Simulation summary

We ran DFT-r2SCAN on La3Ni [Pnma] and found that its bare plasma frequency ωpl is 2.22 eV, its rms Fermi velocity ⟨v_F²⟩^(1/2) is 2.55 ×10⁵ m/s, its ρλ is 27.4 ×10⁻¹⁶ Ω m², its lowest Drude plasma frequency is 2.12 eV, its Drude plasma energy (maximum over directions) is 2.34 eV and its ρλ product along the best axis is 25.7 ×10⁻¹⁶ Ω m². We ran DFT-r2SCAN on Sr3Au4Ga2 [C2/m] and found that its bare plasma frequency ωpl is 3.34 eV, its rms Fermi velocity ⟨v_F²⟩^(1/2) is 4.49 ×10⁵ m/s, its ρλ is 22.6 ×10⁻¹⁶ Ω m², its lowest Drude plasma frequency is 2.56 eV, its Drude plasma energy (maximum over directions) is 4.12 eV and its ρλ product along the best axis is 15.1 ×10⁻¹⁶ Ω m².